{"compound": "Ta6FeGa2", "space_group": "P-62m", "method": "r²SCAN", "calculated band gap with spin-orbit coupling [eV]": 0.00}
{"compound": "AgCuHgSnS4", "space_group": "I-4", "method": "r²SCAN", "field gradient Vzz (Sn) [×10²¹ V/m²]": -0.38, "field gradient's asymmetry (Sn)": 0.00, "field gradient Vzz (S) [×10²¹ V/m²]": 10.1, "field gradient's asymmetry (S)": 0.69, "quadrupole coupling size (S) [MHz]": 16.9, "highest NQR line (S) [MHz]": 9.13}
{"compound": "ErCo2Si2", "space_group": "I4/mmm", "method": "r²SCAN", "plasma frequency [eV]": 4.07, "rms Fermi velocity [×10⁵ m/s]": 4.70, "resistivity times mean free path [×10⁻¹⁶ Ω m²]": 15.0, "lowest plasma frequency [eV]": 3.48, "highest plasma frequency [eV]": 5.04, "resistivity times mean free path along best axis [×10⁻¹⁶ Ω m²]": 10.9}
{"compound": "SrPtZnGa2", "space_group": "I-4m2", "method": "r²SCAN", "density [g/cm³]": 8.09}
{"compound": "BaPtZn2Ga", "space_group": "I4mm", "method": "HSE", "remark": "without LO-TO splitting", "top optical phonon [cm-1]": 177}
{"compound": "V2Au3Sb4", "space_group": "P63/mmc", "method": "r²SCAN", "states at the Fermi level [per eV per atom]": 0.38}
{"compound": "Sc6GeSe2S3", "space_group": "C2/m", "method": "r²SCAN", "colour CIELAB (L*)": 62, "colour CIELAB (a*)": -2, "colour CIELAB (b*)": -2, "colour CIELAB (C*)": 3}
{"compound": "TaMnCoRu", "space_group": "F-43m", "method": "r²SCAN", "magnetisation [T]": 1.03, "spin polarisation at Fermi level [%]": 46}
{"compound": "LaHfF7", "space_group": "P21", "method": "HSE", "calculated band gap [eV]": 9.3}
{"compound": "CoPtZn2", "space_group": "Fm-3m", "method": "r²SCAN", "mean Bader charge (Co) [e]": 0.21, "mean Bader charge (Pt) [e]": -1.10, "mean Bader charge (Zn) [e]": 0.44}
{"compound": "Na2SrP4O12", "space_group": "P4/nbm", "method": "r²SCAN", "energy of formation [eV/atom]": -2.6}
{"compound": "MgHf4N5", "space_group": "I4/m", "system": "(110) surface, 10.0 Å film", "method": "r²SCAN", "surface energy [J/m2]": 2.6}
{"compound": "BaCuIrO6", "space_group": "C2", "method": "r²SCAN", "shear modulus [GPa]": 28.8, "Young's modulus [GPa]": 77.2, "Poisson ratio": 0.34, "density [g/cm³]": 6.13, "hydrostatic bulk modulus [GPa]": 78.0, "universal anisotropy index": 1.1}
{"compound": "RhCu3", "space_group": "Pm-3m", "method": "r²SCAN", "states at the Fermi level [per eV per atom]": 0.72}
{"compound": "ZnCrTeO6", "space_group": "P-31c", "method": "r²SCAN", "highest phonon frequency [cm-1]": 730, "mean phonon frequency [cm-1]": 397, "Debye temperature of the mean phonon frequency [K]": 761, "widest phonon gap [cm-1]": 26, "zero point energy [meV/atom]": 73.8, "isochoric specific heat at 298 K [J/(g K)]": 0.477}
{"compound": "ZnAlBS4", "space_group": "I-4", "system": "holes", "method": "r2SCAN + SOC", "Seebeck coefficient at 300 K (doping 1e+18 per cm³) [μV/K]": 671, "Seebeck coefficient at 300 K (doping 1e+19 per cm³) [μV/K]": 474, "Seebeck coefficient at 300 K (doping 1e+20 per cm³) [μV/K]": 281, "Seebeck coefficient at 300 K (doping 1e+21 per cm³) [μV/K]": 125}